DFT results

* barium aluminum tantalate (space group Fm-3m, #225): HSE06 cell volume (40 atoms) 504.0 Å³
* ordered CoGe0.25Si0.75 (space group Amm2, #38): PBEsol cell volume 180.2 Å³, number of atoms in the cell 16, volume per atom 11.27 Å³
* HfV3O8 (space group C222, #21): PET-OMat-S (machine-learned potential) cell volume (Z = 2) 290.3 Å³, volume per atom 12.09 Å³
* TiCuGeSi (space group P4/nmm, #129): PBEsol cell volume 111.3 Å³, number of formula units Z 2
* silica (space group Fd-3m, #227): LDA cell volume 409.5 Å³, number of formula units Z 8
* Ti3Pb (space group Cmcm, #63): r²SCAN+rVV10 cell volume 291.0 Å³, number of atoms in the cell 16, volume per atom 18.19 Å³
* IrCo2Pt (space group I-4m2): PBEsol cell volume 100.5 Å³, number of atoms in the cell 8
* Fr4CdBi2 (space group R-3m): r²SCAN+rVV10 cell volume (hexagonal axes, Z = 3) 1224 Å³
* Pt2PdTe4Se2 (space group Cm, #8): HSE06+D3(BJ) cell volume 389.0 Å³, number of atoms in the cell 18
* SrLaAgSe3 (space group Pnma, #62): r²SCAN+rVV10 cell volume 667.9 Å³, number of formula units Z 4, volume per atom 27.83 Å³
* Cr3Rh7 (space group Amm2): r²SCAN cell volume (Z = 2) 270.0 Å³
* RbCl (space group Pm-3m): r²SCAN+rVV10 cell volume (2 atoms) 58.74 Å³